DFT results

| Compound | Symmetry | Case | Functional | Remark | Result |
|---|---|---|---|---|---|
| K2SBr6 | Fm-3m | - | HSE06 | - | theoretical energy band gap 1.91 eV |
| tetragonal Ni4Pt4Ga | I4/mmm | - | r2SCAN | - | on-site magnetic moment m_Ni 0.79 Bohr magnetons; on-site magnetic moment m_Pt 0.21 Bohr magnetons |
| orthorhombic VWMo6 | Cmmm | - | r2SCAN | - | average V Bader charge 0.79 e; average W Bader charge -0.25 e; average Mo Bader charge -0.09 e |
| C18H22Br4Hg2S2 | P-1 | - | r²SCAN+rVV10 | - | EFG Vzz (S) -16.4 ×10²¹ V/m²; η of the EFG at S 0.78; abs(CQ) for S 27.6 MHz; highest nuclear quadrupole resonance frequency of sulfur 15.1 MHz |
| paralstonite BaCa(CO3)2 | - | electron self-trapping | r2SCAN | - | trapping energy 1.24 eV; energy level below the conduction band minimum 3.89 eV; strain energy of the distorted lattice 2.65 eV; hopping barrier 1.18 eV |
| hexagonal RaTiSi3O9 | P-6c2 | - | r2SCAN | - | average Bader volume per Ra atom 29.5 Å³; average Bader volume per Ti atom 6.7 Å³; average Bader volume per Si atom 2.8 Å³; average Bader volume per O atom 16.0 Å³ |
| monoclinic TmSc2In3Se6 | C2/m | - | r²SCAN+rVV10 | - | cell volume per atom 25.7 A^3/atom |
| CsSnMoF6 | Imma | - | r²SCAN+U | - | effective mass of holes in the a direction 0.94 m_e; hole effective mass along c 2.4 m_e; b-axis hole effective mass 3.9 m_e |
| Y2Se3 | C2/m | - | r²SCAN+rVV10 shifted to the HSE06 gap | - | theoretical absorption onset energy minus bandgap 0.90 eV; direct-transition absorption onset at α = 10 × 10⁴ cm⁻¹ 3.03 eV; α at 589 nm (direct transitions only) 0.00 per μm; ideal solar cell efficiency for a 0.5 μm thick absorber with direct absorption only 5.0 % |
| tetragonal Hg2Cd2ZnTe5 | I-4m2 | positive charge carriers (holes) | r²SCAN + SOC | The undoped crystal's own electrons and holes change the coefficient by 10 μV/K or more up to 10¹⁹ per cm³ at 600 K and up to 10¹⁹ at 900 K, and the second set's often at heavier doping and lower temperature too. Those values, of which some even have their sign reversed, hang on the gap, and on giving electrons and holes the same relaxation time. r2SCAN usually makes a gap too narrow. HSE06 gives these bands a gap of 0.60 eV | thermopower S with 1e+18 carriers/cm³ at 900 K -112 μV K⁻¹; thermopower S with 1e+19 carriers/cm³ at 900 K 206 μV K⁻¹; thermopower S with 1e+20 carriers/cm³ at 900 K 211 μV K⁻¹; thermopower S with 1e+21 carriers/cm³ at 900 K 82 μV K⁻¹ |
| orthorhombic Ba2Pd2Ag | Immm | - | r2SCAN | - | 44 component of the elastic stiffness tensor in Voigt notation 14.3 GPa; 55 component of the elastic stiffness tensor in Voigt notation 11.9 GPa; 66 component of the elastic stiffness tensor in Voigt notation 25.2 GPa |
| As2S0.75Se2.25 | P21/c | random alloy | r²SCAN+rVV10 | - | ΔE_mix 2.6 meV per atom; Ω (regular solution model) 0.023 eV per shared site; ρ 4.57 g/cm³; relative volume deviation from Vegard's law 0.2 % |
| tetragonal PbMn(SO4)2 | P4_32_12 | - | r²SCAN+U | - | largest spin magnetic moment in an atom-centered sphere 4.30 Bohr magnetons; E(best non-AM order) − E(best AM order) -2.1 meV per magnetic atom |
| Sm(SeO3)Cl | Pnma | at 300 K | r2SCAN | - | frequency at 50% cumulative lattice thermal conductivity 41 cm-1; frequency at 90% cumulative lattice thermal conductivity 169 cm-1 |
| monoclinic Bi2TeSI2 | Pm | - | r²SCAN+rVV10 | - | formation energy from the elements -0.43 eV atom⁻¹ |
| tetragonal Ag15ZnIn4 | P4/mmm | - | r2SCAN | - | average Bader volume per Ag atom 18.2 Å³; average Bader volume per Zn atom 14.0 Å³; average Bader volume per In atom 18.4 Å³ |
| orthorhombic WO3 | Pbcm | CB electrons | r²SCAN + SOC | - | thermopower S with 1e+18 carriers/cm³ at 300 K -518 μV K⁻¹; thermopower S with 1e+19 carriers/cm³ at 300 K -322 μV K⁻¹; thermopower S with 1e+20 carriers/cm³ at 300 K -145 μV K⁻¹; thermopower S with 1e+21 carriers/cm³ at 300 K -22 μV K⁻¹ |
| triclinic KPr(SO4)2 | P-1 | - | r2SCAN | - | Frohlich constant for electrons 10.8; hole–LO-phonon Fröhlich coupling αh 16.5; mean polar LO phonon energy 47 meV |
| orthorhombic Sc3Rh | Pnma | - | r2SCAN | - | average Sc Bader charge 1.06 e; average Rh Bader charge -3.18 e |
| orthorhombic CaMg6Ni6 | Immm | - | r2SCAN | - | L* value 79; color coordinate a* 7; CIE b* 6; C* 9 |
| orthorhombic Ag2BiO3 | Pnn2 | - | r2SCAN | - | Frohlich constant for electrons 2.22; polaron binding energy for electrons 86 meV; polaron-renormalized electron effective mass 3.5 m_e; hole–LO-phonon Fröhlich coupling αh 1.62; polaron binding energy Ep (holes) 62 meV; polaron effective mass mp* (holes) 1.7 m_e |
| monoclinic BaSr2ZnTe4 | P2/m | - | PBEsol | - | minimum optical phonon frequency ω_min at the Γ point (imaginary modes negative) -60.54 cm-1 |
| Bi2ZnCrO6 | Cm | - | r²SCAN+U shifted to the HSE06 gap | - | theoretical absorption onset energy minus bandgap 0.06 eV; direct-transition absorption onset at α = 10 × 10⁴ cm⁻¹ 3.00 eV; α at 589 nm (direct transitions only) 0.00 per μm; ideal solar cell efficiency for a 0.5 μm thick absorber with direct absorption only 10.0 % |
| tetragonal ZrAg2Ga | I4/mmm | - | PBEsol | without LO-TO splitting | maximum zone-center phonon frequency (no LO-TO splitting) 195 cm-1 |
| tetragonal K2NaVOF5 | I4mm | - | r²SCAN+U | - | net magnetic moment μ 0.10 μB per atom |
| monoclinic KVTeO5 | P2_1/c | - | r2SCAN | - | K0 34 GPa |
| monoclinic Sr2HfIrO6 | C2/m | - | r2SCAN | - | theoretical Eg^SOC 0.00 eV |
| tetragonal Sc4MnPt5 | P4/mmm | - | r2SCAN | - | EFG Vzz (Mn) 0.89 ×10²¹ V/m²; η of the EFG at Mn 0.00; abs(CQ) for Mn 7.12 MHz; highest nuclear quadrupole resonance frequency of manganese 2.14 MHz |
| Zr5Al3C | P63/mcm | - | r2SCAN | - | phonon cut-off frequency ν_max 657 cm-1 |
| rhombohedral ScIn3S6 | R3 | T/K = 300 | r2SCAN | - | frequency at 50% cumulative lattice thermal conductivity 41 cm-1; frequency at 90% cumulative lattice thermal conductivity 108 cm-1 |
| BaTiPt | P4/nmm | - | r2SCAN | - | abs(CQ) for Ti 18.5 MHz; highest nuclear quadrupole resonance frequency of titanium 3.97 MHz |
| cubic calcium fluoride (111) on rhombohedral germanium telluride (11-20) | - | - | r²SCAN+rVV10 | - | work of separation 0.26 J/m^2; shortest film–substrate distance 2.09 Å; interfacial dipole -0.55 eV |